Simulation summary

CsReF6 (R-3) by DFT-PBEsol => unit cell volume (hexagonal axes, 24 atoms) 451.2 Å³
HfTiSi (P4/nmm, no. 129) by DFT-r2SCAN => volume of the unit cell (6 atoms) 102.6 Å³
rhombohedral Bi (R-3m) by DFT-PBEsol => unit cell volume (hexagonal axes, 6 atoms) 206.5 Å³
B2 LaMg (Pm-3m) by RPBE => volume of the conventional unit cell 64.80 Å³, number of atoms in the cell 2
hydrogen bromide phase III (Cmc2₁, no. 36) by PET-MAD-S 1.6+D3(BJ) (machine-learned potential) => unit cell volume (Z = 4) 179.7 Å³
rock-salt AgBr (Fm-3m) by DFT-r2SCAN => cell volume 193.6 Å³, number of formula units Z 4
HoRu₃B₂ (P6/mmm, no. 191) by DFT-PBE => unit cell volume 79.02 Å³, number of formula units Z 1
Zn₂SSe (R3m, no. 160) by PET-OMat-S+D3(BJ) (machine-learned potential) => volume of the unit cell (hexagonal axes) 252.4 Å³, number of formula units Z 3
HfCoNiSi₃ (R3m, no. 160) by DFT-r2SCAN => unit cell volume (hexagonal axes, Z = 3) 258.8 Å³, volume per atom 14.38 Å³
Ta4RuAl11 (C222) by DFT-PBE => unit cell volume 505.5 Å³, number of formula units Z 2
PdAu₅Cu₄ (Cmmm, no. 65) by DFT-PBEsol => cell volume V (20 atoms) 290.3 Å³
B2 CuPd by DFT-PBE => volume of the conventional unit cell 27.41 Å³, number of atoms in the cell 2, volume per atom 13.70 Å³